Computed values

| formula | space group | theory | bulk elastic modulus [GPa] |
|---|---|---|---|
| TiFeNiAl | F-43m | r2SCAN | 166 |
| chalcopyrite GaAlP2 | - | r2SCAN | 89 |
| CaMgRhGe2 | I-4m2 | r2SCAN | 84 |
| Zr4C3P | R-3m | r2SCAN | 201 |
| Nb4Ta3Mo2 | P-3m1 | r2SCAN | 203 |
| HgCdSeS | R3m | r²SCAN+rVV10 | 58 |
| ErNiGa2 | Cmcm | r2SCAN | 107 |
| NaLi2F3 | Immm | PBEsol | 55 |
| ThRu3B2 | P6/mmm | r2SCAN | 243 |
| SrGeSe2 | P21/c | r²SCAN+rVV10 | 30 |
| Cd2SnAs4 | Pnma | r²SCAN+rVV10 | 49 |
| C5H8AgBrN2 | C2/c | r²SCAN+rVV10 | 13 |
| Ta3NbMn8 | P3m1 | r2SCAN | 118 |
| Na2SrMnV2O8 | P21/c | r²SCAN+U | 72 |
| Pd3Pt3Ag2 | P2/m | PBEsol | 209 |
| GaSiSe3 | P-31m | r²SCAN+rVV10 | 36 |